First-principles data

We ran r²SCAN on Zn₅Zr₂Sc (I4/mmm) and found that its size of the Zr NMR quadrupolar coupling CQ is 11.6 MHz and its frequency of the uppermost Zr NQR line is 3.49 MHz.

We ran r²SCAN on LuKS₂ (R3̄m) (T/K = 600) and found that its force from third-order IFCs as % of that from second-order IFCs at classical thermal displacements is 28, its 100 × τ_4ph⁻¹/τ_total⁻¹ for heat-carrying modes is 13 and its tunnelling contribution as a percentage of thermal conductivity is 5.

When MgV2Rh9 (P4/mmm) is calculated with r²SCAN, the ρλ along the worst axis is 13.9 ×10⁻¹⁶ Ω m².

We ran SevenNet-l3i5 (machine-learned potential) on CdPbCaO₂Br₂ (Cm) and found that its lowest optical-branch frequency at the BZ center (negative for an imaginary mode) is 35.26 cm-1.

We ran r²SCAN on RuNiFeNb (Pmmm) and found that its total magnetic moment per atom is 0.66 μ_B/atom.

We ran r²SCAN on Zn₆AgTi (P4/mmm) and found that its site-projected magnetic moment of Ti is 0.21 Bohr magnetons.

We ran r²SCAN+rVV10 on C₅H₁₂Br₃Cu₂N (P1̄) and found that its 24 component of the elastic stiffness tensor in Voigt notation is -0.9 GPa, its 25 component of the elastic stiffness tensor in Voigt notation is 1.2 GPa, its 26 component of the elastic stiffness tensor in Voigt notation is -0.4 GPa, its 34 component of the elastic stiffness tensor in Voigt notation is 0.1 GPa, its 35 component of the elastic stiffness tensor in Voigt notation is 0.5 GPa and its 36 component of the elastic stiffness tensor in Voigt notation is 0.9 GPa.

When MnBa₂As₂ (Ibam) is calculated with r²SCAN+rVV10, the energy separation to the next valence band of the same spin is 0.02 eV.

When K₄Rb₈As₃P (Imm2) is calculated with WC (remark: doubtful: it includes the strain energy of another functional's geometry), the mixing enthalpy with respect to P63/mmc Rb₂KAs and P63/mmc Rb₂KP is 0.668 meV per atom.

We ran PBEsol+DMFT on VWS₂Se₂ (P6̄m2) and found that its largest paramagnetic-state d-shell local moment at long times is 0.536 Bohr magnetons, its largest unscreened (instantaneous) d-shell local moment is 1.830 Bohr magnetons and its quasiparticle mass enhancement factor m*/mb is 1.475.

We ran r²SCAN+SOC on mobile holes (h⁺) in ReLa₂O₅ (I4/m) (remark: The undoped crystal's own electrons and holes change the coefficient by 10 μV/K or more up to 10¹⁹ per cm³ at 900 K, and the second set's often at heavier doping and lower temperature too. Those values hang on the gap, and on giving electrons and holes the same relaxation time. r2SCAN usually makes a gap too narrow. HSE06 gives these bands a gap of 1.98 eV) and found that its max. power factor/τ (T = 300 K) is 14 ×10¹⁰ W/(m K² s), its max. power factor/τ (T = 600 K) is 17 ×10¹⁰ W/(m K² s) and its max. power factor/τ (T = 900 K) is 18 ×10¹⁰ W/(m K² s).

We ran r²SCAN+rVV10 with HSE06 band edges on a N-on-Se substitution in Rb₂Sb₂Se₃S (P1) (Wyckoff position 1a at (0.8, 0.63, 0.46), chemical potentials most favourable to the defect) (remark: further charges may be stable) and found that its E_f(q = 0, EF = E_VBM) is 2.85 eV and its E_f(q = -1, EF = E_VBM) is 3.73 eV.